DFT results

Pd-Au-Al compound Pd4Au2Al (space group P1, triclinic) by r²SCAN -> average QTAIM charge of Pd -0.36 e, average QTAIM charge of Au -0.23 e, average QTAIM charge of Al 1.90 e
Zr-Pt-Ni-Pd compound Zr4Pt2NiPd (space group Pm, monoclinic), +1.6% biaxial strain in (001), no Poisson relaxation by r²SCAN -> near-Fermi-level density of states (DOS, window half-width ≈ 0.2 eV) 0.723 states/eV per atom, strain energy per atom 10.55 meV atom⁻¹, direction-averaged in-plane stress σ_ip (positive for tension) 5.515 GPa
rubidium sodium copper fluoride Rb4NaCu3F12 (space group I4/mmm, tetragonal) by r²SCAN -> absolute value of eQV_zz/h at the sodium nucleus 1.81 MHz, position of the highest-frequency peak in the sodium NQR spectrum 0.904 MHz
digallium trisulfide (space group Imm2, orthorhombic), Ga self-interstitial (Ga_i) by HSE -> (+3/+1) defect level above the top of the valence band 1.13 eV, (+3/+1) defect level below the bottom of the conduction band 1.45 eV, (+1/−1) defect level above the top of the valence band 2.00 eV, (+1/−1) defect level below the bottom of the conduction band 0.58 eV, (−1/−3) defect level above the top of the valence band 2.49 eV, (−1/−3) defect level below the bottom of the conduction band 0.09 eV
La2PN (space group P2/c, monoclinic) by r²SCAN -> phosphorus electric field gradient (V_zz) -1.15 ×10²¹ V/m², η of the EFG at P 0.12, nitrogen electric field gradient (V_zz) 1.94 ×10²¹ V/m², η of the EFG at N 0.51, absolute value of eQV_zz/h at the nitrogen nucleus 0.960 MHz, position of the highest-frequency peak in the nitrogen NQR spectrum 0.844 MHz
Be3ZnSeTe3 (space group Pm), -1% biaxial strain in the (100) plane by PET-OMAD-S (machine-learned potential) -> lowest zone-center optical phonon frequency (negative if imaginary) 53.06 cm-1
CdP2O6N2H6 (space group P21, monoclinic) by r2SCAN+D4 -> net spin moment 0.00 Bohr magnetons per atom
thallium tantalum fluoride TlTaF8 (space group C2/c, monoclinic) by HSE -> theoretical minimum vertical gap between the valence and conduction bands 4.31 eV, theoretical band-gap energy (incl. SOC) 4.27 eV
Zr-In-Ga compound ZrIn2Ga (space group I4/mmm, tetragonal), 0.5 GPa by HSE -> lowest zone-center optical phonon frequency (negative if imaginary) 89.54 cm-1
I-42d ZnSnAs2(110) on P-4m2 InGaP2(100) [zincblende (110)] by HSE (remark: not checked against measurements) -> VBO (film relative to the substrate) 0.47 eV, CBO (film relative to the substrate) -0.67 eV
ordered ZrTe0.5Se1.5 (space group Cc, monoclinic) by r2SCAN+rVV10 -> m_e* 0.46 m0
C15H9BrN2O (space group P-1, triclinic) by r2SCAN+rVV10 -> bulk-to-shear modulus ratio 2.26, longitudinal wave speed c_L 3.48 km/s, shear sound velocity 1.83 km/s, mean sound velocity v_m 2.05 km/s, Debye temperature 276 K, theoretical minimum κ_L 0.81 W/m·K
La-Ni-Pd-Zn compound La2NiPdZn4 (space group Amm2, orthorhombic) by r²SCAN (remark: metallic, and in good metals electrons carry most of the heat) -> bulk-to-shear modulus ratio 2.94, longitudinal wave speed c_L 3.82 km/s, shear sound velocity 1.85 km/s, mean sound velocity v_m 2.08 km/s, Debye temperature 231 K, theoretical minimum κ_L 0.58 W/m·K
copper cobalt aluminum oxide CuCoAlO4 (space group P4122, tetragonal), at a temperature of 600 K by r2SCAN+U -> frequency ω at which the normalized cumulative κ_L reaches 50% 83 cm-1, frequency ω at which the normalized cumulative κ_L reaches 90% 146 cm-1
Ag2PbFeF8 (space group P2/m) by r2SCAN+U -> atomic volume 14.6 Å³ per atom
lutetium ruthenium oxide Lu6RuO12 (space group R-3, rhombohedral) by r²SCAN -> E_f -3.26 eV atom⁻¹
Fe-Pd compound Fe5Pd7 (space group C2/m, monoclinic) by r²SCAN -> net spin moment 1.48 Bohr magnetons per atom
Y2Hf4In3N3 (space group C2/c) by r²SCAN -> electron occupation of the 5p subshell per indium atom 2.3, barycentre of the filled part of the In 5p band referenced to the Fermi energy -2.98 eV, electron occupation of the 2p subshell per nitrogen atom 4.0, barycentre of the filled part of the N 2p band referenced to the Fermi energy -5.30 eV
barium zirconium titanium oxide Ba3ZrTi2O9 (space group Pmm2, orthorhombic), biaxial ε_∥ = +1%, (010) plane by GGA-PBEsol (remark: doubtful) -> harmonic mean of the directional hole effective masses 1.314 m0
Pnma SnS(100) on Pm-3m BaSnO3(110) by r2SCAN+rVV10 with HSE06 band edges -> VBO (film relative to the substrate) 2.22 eV, CBO (film relative to the substrate) 0.862 eV
Y3Ni6Zn5 (space group Immm), u: 0.1, j: 0.0, double counting: fixed, bands: r2scan, kelvin: 600 by r2SCAN+DMFT at 600 K with U = 0.1 eV, J = 0 eV and a fixed double counting -> magnetic-ion share of the DMFT DOS at the gap edge where that share is smaller (0 if gapless or if a wide band sets the gap) 0.00 %
KNiAsO4 (space group R-3, rhombohedral) by r2SCAN+U -> atomic volume 14.7 Å³ per atom
strontium tantalum oxide Sr3Ta4O12 (space group Im-3, cubic), neutral N interstitial (N_i), relative to the pure elements, supercell of 38 atoms by SCAN+rVV10 (remark: doubtful: it includes the strain energy of another functional's geometry) -> E_form 1.41 eV
silver copper bromide AgCuBr3 (space group C2/c, monoclinic) by r2SCAN+U+rVV10 -> density of states at the Fermi energy 0.97 per eV per atom